First-principles data

Task: estimate the r2SCAN result for Ca$_{2}$Pt$_{3}$AgSn$_{4}$ in P-4m2.
Answer: plasma frequency 4.69 eV, rms Fermi velocity 6.80 ×10⁵ m/s, resistivity times mean free path 15.7 ×10⁻¹⁶ Ω m², lowest plasma frequency 3.02 eV, highest plasma frequency 5.33 eV and resistivity times mean free path along best axis 12.1 ×10⁻¹⁶ Ω m²

Task: estimate the DD-r2SCANH result for a neutral missing O atom (VO) (next to 4 Li and 2 Ru) in Li$_{3}$RuO$_{4}$ in P2/c (calculated in a cell of 32 atoms).
Answer: calculated widest gap near the Fermi level 2.093 eV, calculated gap between filled and empty levels 2.093 eV, net spin moment of the cell 0.000 μB and largest spin moment on one atom 1.802 μB

Task: estimate the r2SCAN result for La$_{21}$Mn$_{8}$Sn$_{7}$C$_{12}$ in Fm-3m.
Answer: density 6.24 g/cm³, energy above competing phases -29 meV/atom, cohesive energy 5.17 eV/atom and states at Fermi level 0.70 per eV per atom

Q: What does r2SCAN give for NaSn2(PO4)3 in R-3?
A: The static permittivity is 7.